{"compound": "HfTiVN3 (hafnium titanium vanadium nitride)", "space_group": "P3m1", "method": "DFT (LDA)", "unit-cell volume (6 atoms) [Å³]": 57.17}
{"compound": "Fe3NiSi", "space_group": "R-3m", "method": "DFT (r2SCAN)", "unit-cell volume (hexagonal axes, 30 atoms) [Å³]": 336.6}
{"compound": "La2SnTe3 (lanthanum tin telluride)", "space_group": "P2_1/m", "method": "HSEsol", "unit-cell volume (Z = 2) [Å³]": 368.5, "volume per atom [Å³]": 30.71}
{"compound": "Mn6Hg2CN", "space_group": "P4/mmm", "method": "DFT-PBE", "unit-cell volume [Å³]": 131.3, "number of atoms in the cell": 10}
{"compound": "Hf3GeC2", "space_group": "P6_3/mmc", "method": "revTPSS", "unit-cell volume [Å³]": 174.8, "number of atoms in the cell": 12}
{"compound": "LiCaH3 (lithium calcium hydride)", "space_group": "Pnma", "method": "DFT (r2SCAN)", "unit-cell volume [Å³]": 206.6, "number of atoms in the cell": 20, "volume per atom [Å³]": 10.33}
{"compound": "Ca2PCl", "space_group": "R-3m", "method": "PET-OMat-S (machine-learned potential)", "unit-cell volume (hexagonal axes, Z = 3) [Å³]": 310.2}
{"compound": "kotoite-type trimagnesium diborate", "method": "DFT (r2SCAN)", "unit-cell volume (22 atoms) [Å³]": 203.9, "volume per atom [Å³]": 9.270}
{"compound": "BaAlGaPo4", "space_group": "I222", "method": "HISS", "unit-cell volume (14 atoms) [Å³]": 531.4}
{"compound": "ZrMoN", "space_group": "P4/nmm", "method": "PET-MAD-S 1.6 (machine-learned potential)", "unit-cell volume [Å³]": 80.93, "number of formula units Z": 2, "volume per atom [Å³]": 13.49}
{"compound": "Pb4PdS4 (lead palladium sulfide)", "space_group": "R3m", "method": "rev-vdW-DF2", "unit-cell volume (hexagonal axes, Z = 3) [Å³]": 694.7, "volume per atom [Å³]": 25.73}
{"compound": "InGaBSb3", "space_group": "Cm", "method": "PET-OMat-S (machine-learned potential)", "unit-cell volume (Z = 4) [Å³]": 660.3, "volume per atom [Å³]": 27.51}
{"compound": "Rb2Sc2F4BrCl3", "space_group": "I4mm", "method": "DFT (LDA)", "unit-cell volume (Z = 2) [Å³]": 530.8, "volume per atom [Å³]": 22.12}
{"compound": "MoFePtNi", "space_group": "P4mm", "method": "DFT-PBE", "unit-cell volume [Å³]": 54.24, "number of atoms in the cell": 4}
{"compound": "Ba4Mo2SO7", "space_group": "C2/m", "method": "DFT (r2SCAN)", "unit-cell volume (28 atoms) [Å³]": 471.6}
{"compound": "Mn3TeO6", "space_group": "R3", "method": "MACE-MPA-0 (machine-learned potential)", "unit-cell volume (hexagonal axes) [Å³]": 371.2, "number of atoms in the cell": 30}